When Cu2GeS3TeZn (Cm) is calculated with HSE06 with spin-orbit coupling where it matters, at 300 K, the HSE06 electron DOS mass is 0.21 m_0. We ran HSE06 with spin-orbit coupling where it matters, at 300 K on ordered In0.5Al0.5N (Pna21) and found that its HSE06 electron DOS mass is 0.23 m_0.